Na5WO4N (space group #36)
functional: r²SCAN
W 5d orbital occupancy per atom: 3.3
tungsten 5d band centre (filled states only, valence band top at zero): -3.44 eV
O 2p orbital occupancy per atom: 5.1
oxygen 2p band centre (filled states only, valence band top at zero): -1.84 eV
N 2p orbital occupancy per atom: 4.2
nitrogen 2p band centre (filled states only, valence band top at zero): -1.05 eV

amorphous Ti0.9Zr0.1O2 on monolayer MoS2
functional: r2SCAN with hybrid band edges
remark: a learned potential made the glass; this method failed its lab check
valence band discontinuity (barrier for holes): 2.227 eV

Li5ReN4 (space group #59), at a temperature of 600 K
functional: r²SCAN
a-axis lattice thermal conductivity of a single 100 nm grain: 3.1 W/(m K)
κ_L along b in a single 100 nm grain: 3.1 W/(m K)
lattice contribution to the thermal conductivity along c within one grain of size 100 nm: 2.9 W/(m K)

C10H17N3O6 (space group #2)
functional: r2SCAN+rVV10
NN H–O separation: 0.97 Å
NN C–H separation: 1.08 Å
NN O–N separation: 1.23 Å
NN C–O separation: 1.26 Å
nearest-neighbour C–C distance: 1.37 Å
NN C–N separation: 1.43 Å

Cu3RhO6 (space group R3)
functional: r²SCAN
V_zz(Rh): -2.99 ×10²¹ V/m²
(V_xx − V_yy)/V_zz at the Rh site: 0.00

CaHgI2 (space group #166), (11-20) plane strained biaxially by +3%
functional: r²SCAN
volume per atom: 45.6 Å^3/atom

KPbCr2F9 (space group Pnma)
functional: r2SCAN+U
hole effective density of states (Nv) at 300 K: 1.2e+21 cm⁻³
energy offset ΔE to the next same-spin valence band: 0.00 eV
energy offset to the valence-band maximum of the other spin channel: 0.02 eV

Po (polonium) (space group #166)
functional: PBEsol
a: 4.759 Å
unit cell dimension c: 5.471 Å
ρ_calc: 9.704 g/cm³
mean NN distance: 3.298 Å
measured: a = 5.09, c = 4.93 Å (R-3m, above 348 K, hexagonal axes), density 9.4 g/cm³ (β, simple rhombohedral)

Zr3Cu4Zn4 (space group #71)
functional: r²SCAN
Zr 4d contribution to N(E_F) in states per eV per Zr atom: 1.21
Cu 3d contribution to N(E_F) in states per eV per Cu atom: 0.12
Zn 3d contribution to N(E_F) in states per eV per Zn atom: 0.013

monolayer WSe2/Pd(100)
functional: r2SCAN+rVV10
energy per unit area to separate the interface into unrelaxed slabs: 1.28 J/m²
interfacial spacing: 2.35 Å
WF of the contact: 5.17 eV
E_vac(with sheet) − E_vac(without sheet): -0.628 eV

Sr2PdO4 (space group #55)
functional: r²SCAN
volume per atom: 14.2 Å^3/atom

Mg2CuAs2O8 (space group P-1)
functional: r²SCAN
total magnetic moment per atom: 0.08 Bohr magnetons per atom

ZrNb2Mo3 (space group #123), with the lattice vectors of TiNb2Mo3
functional: PBEsol
basal-plane ρ_e-ph at 300 K: 6.783 μΩ cm
phonon resistivity ρ_ph parallel to c at T = 300 K: 8.205 μΩ cm
e-ph coupling constant: 0.417
electron mean free path (EMFP) at 300 K: 8.908 nm

V6PtSb (space group Pm-3)
functional: r²SCAN
ρ_calc: 8.98 g/cm³

Mg2STe (space group #122)
functional: PET-MAD-S 1.6 (machine-learned potential)
volume per atom: 27.6 Å^3/atom

Li2HfZrIr2Ge2 (space group #115)
functional: r²SCAN
calculated direct band gap with SOC: 1.98 eV

Ba2Pd6BP (space group #166)
functional: r²SCAN
unscreened Drude ħω_p: 2.31 eV
smallest principal Drude plasma energy ħω_p: 1.98 eV
lowest-energy plasmon: 11.02 eV
plasmonic quality factor −ε_1/ε_2 at 633 nm: 0.01
α_s (opaque sample): 50 %
daylight transmittance of a 10 nm film: 35 %

Al2O3 with a PdSn overlayer
functional: r2SCAN with HSE06 band edges
remark: a learned potential made the glass; doubtful
Schottky barrier Φ_p: 4.16 eV

Hf2ZrPt (space group #123)
functional: r²SCAN
(V_xx − V_yy)/V_zz at the Hf site: 0.00
V_zz(Zr): 5.52 ×10²¹ V/m²
(V_xx − V_yy)/V_zz at the Zr site: 0.00

CdMg2Se2Te (space group #36)
functional: r²SCAN
volume per atom: 29.2 Å^3/atom

CaMoO4 (space group P4/nbm)
functional: HSE06+BSE
binding energy E_bind of the lowest momentum-direct exciton: 1.527 eV
lowest bright exciton energy: 3.498 eV
BSE refractive index at 589 nm: 2.088
measured: CaMoO4 (I41/a): refractive index 1.97

CaMnTi2O6 (space group P42mc)
functional: r2SCAN + spin-orbit coupling
anisotropy constant K: 0.13 MJ/m³
E_MAE: 0.087 meV per magnetic atom

Li2AgSb (space group #216)
functional: HSE06
calculated energy band gap: 0.84 eV

Rh3WO8 (space group #71)
functional: r²SCAN
bulk elastic modulus: 253 GPa